Computed values

Calculations on Sc3Ir7Si4 (C2/m, No. 12) with r2SCAN meta-GGA yield a N_3d(EF) of Sc in states/(eV·Sc atom) of 0.37, a N_5d(EF) of Ir in states/(eV·Ir atom) of 0.27 and a N_3p(EF) of Si in states/(eV·Si atom) of 0.18.
Calculations on LaPd2Cu (R-3m, No. 166) with r2SCAN meta-GGA yield a N_5d(EF) of La in states/(eV·La atom) of 0.71, a N_4f(EF) of La in states/(eV·La atom) of 0.046, a N_4d(EF) of Pd in states/(eV·Pd atom) of 0.13 and a N_3d(EF) of Cu in states/(eV·Cu atom) of 0.15.
Calculations on V2RuPd6 (C2/m, No. 12) with r2SCAN meta-GGA yield a N_3d(EF) of V in states/(eV·V atom) of 1.61, a N_4d(EF) of Ru in states/(eV·Ru atom) of 0.98 and a N_4d(EF) of Pd in states/(eV·Pd atom) of 0.50.
Calculations on Zr3Bi2 (Pnma, No. 62) with r2SCAN+rVV10 yield a N_4d(EF) of Zr in states/(eV·Zr atom) of 0.78, a N_6s(EF) of Bi in states/(eV·Bi atom) of 0.009 and a N_6p(EF) of Bi in states/(eV·Bi atom) of 0.086.
With r2SCAN meta-GGA, we obtain for Mg6Ni2Rh (Immm, No. 71) a N_3d(EF) of Ni in states/(eV·Ni atom) of 0.57 and a N_4d(EF) of Rh in states/(eV·Rh atom) of 0.48.
Calculations on LaYCu2Ge2 (P-3m1, No. 164) with r2SCAN meta-GGA yield a N_5d(EF) of La in states/(eV·La atom) of 0.68, a N_4f(EF) of La in states/(eV·La atom) of 0.029, a N_4d(EF) of Y in states/(eV·Y atom) of 0.25, a N_3d(EF) of Cu in states/(eV·Cu atom) of 0.067, a N_4s(EF) of Ge in states/(eV·Ge atom) of 0.003 and a N_4p(EF) of Ge in states/(eV·Ge atom) of 0.12.
Calculations on SrIn2Sn3 (C2/c, No. 15) with r2SCAN meta-GGA yield a N_4d(EF) of Sr in states/(eV·Sr atom) of 0.34, a N_5s(EF) of In in states/(eV·In atom) of 0.097, a N_5p(EF) of In in states/(eV·In atom) of 0.30, a N_5s(EF) of Sn in states/(eV·Sn atom) of 0.079 and a N_5p(EF) of Sn in states/(eV·Sn atom) of 0.46.
With r2SCAN+rVV10, we obtain for BiS (Cm) a N_6s(EF) of Bi in states/(eV·Bi atom) of 0.005, a N_6p(EF) of Bi in states/(eV·Bi atom) of 0.055 and a N_3p(EF) of S in states/(eV·S atom) of 0.029.
With r2SCAN+rVV10, we obtain for PbYb2S4 (Pnma, No. 62) a N_6s(EF) of Pb in states/(eV·Pb atom) of 0.002, a N_6p(EF) of Pb in states/(eV·Pb atom) of 0.026, a N_5d(EF) of Yb in states/(eV·Yb atom) of 0.034, a N_4f(EF) of Yb in states/(eV·Yb atom) of 4.22 and a N_3p(EF) of S in states/(eV·S atom) of 0.067.
Calculations on LiNi4Al3 (P4/mmm, No. 123) with r2SCAN meta-GGA yield a N_3d(EF) of Ni in states/(eV·Ni atom) of 0.50 and a N_3p(EF) of Al in states/(eV·Al atom) of 0.26.
With r2SCAN meta-GGA, we obtain for Sc6FeSb2 (P-62m, No. 189) a N_3d(EF) of Sc in states/(eV·Sc atom) of 0.78, a N_3d(EF) of Fe in states/(eV·Fe atom) of 0.26, a N_5s(EF) of Sb in states/(eV·Sb atom) of 0.008 and a N_5p(EF) of Sb in states/(eV·Sb atom) of 0.084.
With r2SCAN meta-GGA, we obtain for Pt5Cu2Ga (Pbam) a N_5d(EF) of Pt in states/(eV·Pt atom) of 0.59, a N_3d(EF) of Cu in states/(eV·Cu atom) of 0.30, a N_4s(EF) of Ga in states/(eV·Ga atom) of 0.068 and a N_4p(EF) of Ga in states/(eV·Ga atom) of 0.27.
Calculations on Ba6Se5 (C2/m, No. 12) with r2SCAN+rVV10 yield a N_5d(EF) of Ba in states/(eV·Ba atom) of 0.60 and a N_4p(EF) of Se in states/(eV·Se atom) of 0.023.
Calculations on La3Zn2Al9 (Immm) with r2SCAN meta-GGA yield a N_5d(EF) of La in states/(eV·La atom) of 0.47, a N_4f(EF) of La in states/(eV·La atom) of 0.073, a N_3d(EF) of Zn in states/(eV·Zn atom) of 0.012 and a N_3p(EF) of Al in states/(eV·Al atom) of 0.17.
With r2SCAN meta-GGA, we obtain for La4Ru2In5 (P2/m) a N_5d(EF) of La in states/(eV·La atom) of 0.50, a N_4f(EF) of La in states/(eV·La atom) of 0.090, a N_4d(EF) of Ru in states/(eV·Ru atom) of 0.69, a N_5s(EF) of In in states/(eV·In atom) of 0.041 and a N_5p(EF) of In in states/(eV·In atom) of 0.58.
With r2SCAN meta-GGA, we obtain for Ce2Ir3Cu (R-3m) a N_5d(EF) of Ce in states/(eV·Ce atom) of 0.56, a N_4f(EF) of Ce in states/(eV·Ce atom) of 1.56, a N_5d(EF) of Ir in states/(eV·Ir atom) of 0.35 and a N_3d(EF) of Cu in states/(eV·Cu atom) of 0.18.